DFT results

Ca2Pt2Ge3 in Cmcm by r²SCAN => mean Bader charge (Ca) 1.39 e, mean Bader charge (Pt) -0.93 e, mean Bader charge (Ge) -0.30 e
SiS2, atomically thin sheet by HSE12s => computed smallest direct gap 2.974 eV